Computed values

crystal & space group & system & expt. & method & result \\
\hline
CaSc2Ir3 & P4/mmm & - & - & PET-OMat-S (machine-learned potential) & incompressibility 123 GPa \\
trigonal MgInAlF$_6$ & P312, No. 149 & (11$\bar{2}$0) surface plane, terminated by F over F and F, from the bulk band edges & - & DFT (r2SCAN) & surface ionization potential (IP) 6.62 eV \\
tetragonal Nb$_3$Ru$_4$Cu & I4/mmm, No. 139 & - & - & DFT (r2SCAN) & plasma frequency ω$_p$ 2.8 eV; root-mean-square Fermi velocity 0.35 ×10⁶ m/s; total DOS at the Fermi level (both spins) 0.37 per eV per atom; dimensionless electron–phonon coupling (EPC) strength λ 0.50; transport electron-phonon coupling constant 0.34; λ$_{tr}$-weighted median phonon energy 19 meV \\
hexagonal BaPd$_6$Sn$_4$ & P$\bar{6}$m2, No. 187 & - & - & DFT (r2SCAN) & electronic density of states at the Fermi level N(E$_F$) 0.43 per eV per atom \\
orthorhombic AuZr$_6$N$_4$ & Cmcm, No. 63 & - & - & DFT (r2SCAN) & cell volume per atom 14.6 Å³/atom \\
rhombohedral SrRh$_2$IrGa$_4$ & R$\bar{3}$m, No. 166 & - & - & DFT (r2SCAN) & wavelength of the dip in reflectivity 440 nm; reflectance R(λ$_{dip}$) 38 % \\
NaCl-type calcium monoselenide & - & geometry optimized at the r²SCAN+rVV10 level & refractive index 2.274 (B1, at 589 nm) & r2SCAN+rVV10 with independent particles and HSE06's gap, at long wavelengths & RI 2.24; birefringence 0.000 \\
triclinic HfZrO$_4$(101) [baddeleyite (-101)]/orthorhombic InGaN$_2$(110) [wurtzite (10-10)] stack & - & - & - & r2SCAN+rVV10 with HSE06 band edges & valence band offset ΔE$_v$ (positive if lower in InGaN$_2$) -1.61 eV; conduction band offset ΔE$_c$ (positive if lower in InGaN$_2$) 2.17 eV \\
monoclinic Ba$_2$N$_2$Se & C2/c, No. 15 & - & - & r2SCAN+rVV10 shifted to the HSE06 gap & long-wavelength index of refraction 2.55; ε$_∞$ 6.50; refractive index at a wavelength of 589 nm 2.93; zero-frequency electronic birefringence Δn(0) 0.675; Δn(589 nm) 1.122; E$_{onset}$ (direct absorption, α = 1/μm) 1.48 eV \\
Ti2Zn3 & I4/mmm & - & - & DFT (r2SCAN) & EFG V$_{zz}$ (Ti) 1.70 ×10²¹ V/m²; EFG asymmetry parameter η at the Ti site 0.00; magnitude of e²qQ/h at the Ti site 10.1 MHz; frequency of the uppermost Ti NQR line 2.17 MHz \\
trigonal NaPbBiBr$_6$ & P$\bar{3}$1c, No. 163 & - & - & r2SCAN+rVV10 & EFG V$_{zz}$ (Bi) 1.90 ×10²¹ V/m²; EFG asymmetry parameter η at the Bi site 0.00; magnitude of e²qQ/h at the Bi site 19.4 MHz; frequency of the uppermost Bi NQR line 3.23 MHz; EFG V$_{zz}$ (Br) -19.9 ×10²¹ V/m²; EFG asymmetry parameter η at the Br site 0.81 \\
trigonal CaLaSiI$_3$ & P$\bar{3}$m1, No. 164 & - & - & DFT (r2SCAN) & minimum plasma frequency over polarization directions 0.00 eV; principal plasma energy ratio ħω_p,mid/ħω_p,max 1; total solar absorptance of a smooth, flat surface 72 %; visible light transmission (VLT) at 200 nm film thickness 8 %; plasmonic figure of merit −ε′/ε″ at 555 nm 0.00; spectral reflectance at 555 nm 14 % \\
orthorhombic HfZrC & Pmn2$_1$, No. 31 & - & - & PET-OMat-S (machine-learned potential) & incompressibility 164 GPa \\
monoclinic Ti$_2$Ta$_2$C$_3$ & C2/m, No. 12 & - & - & DFT (r2SCAN) & density of states at the Fermi energy including spin-orbit interaction 0.26 per eV per atom; binding energy per atom relative to free atoms (SOC included) 7.61 eV per atom \\
FeAl & Pm-3m & - & Young's modulus 263 GPa (ordered bcc) & DFT (r2SCAN) & shear modulus of a randomly oriented polycrystal 56.2 GPa; Young's modulus (isotropic average) 144 GPa; second-order elastic constant C$_{11}$ 112 GPa; second-order elastic constant C$_{12}$ 98.8 GPa; second-order elastic constant C$_{13}$ 85.3 GPa; second-order elastic constant C$_{33}$ 270 GPa \\
hexagonal Sm$_2$Fe$_{12}$P$_7$ & P$\bar{6}$, No. 174 & - & - & DFT (r2SCAN) & Sm 5d partial density of states at the Fermi level per eV per Sm atom 0.33; Fe 3d partial density of states at the Fermi level per eV per Fe atom 0.71; P 3p partial density of states at the Fermi level per eV per P atom 0.13 \\